crystal; space group; method; result
SrTi2H6; Cmcm; DFT (r2SCAN); total magnetic moment 0.00 μB per formula unit
Sr2NiWO6; I4/m; r2SCAN+U; total spin moment 0.00 μB per formula unit
Sr4Ti5Si4O22; C2/m; DFT (r2SCAN); net magnetisation per formula unit 0.00 μ_B
Ti16NiSi31; C2; DFT (r2SCAN); total magnetic moment per formula unit 0.00 μB
Pt5AlSb; P4/mmm; DFT (r2SCAN); total magnetic moment 0.00 μB/formula unit
PbFe2V2O8F2; C2/m; r2SCAN+U; magnetic moment 0.00 μB per formula unit
CaSi2; P63/mmc; DFT (r2SCAN); magnetic moment per formula unit 0.00 μB
Ba3Si2O7; C2; hybrid DFT (HSE06); magnetic moment per formula unit 0.00 μB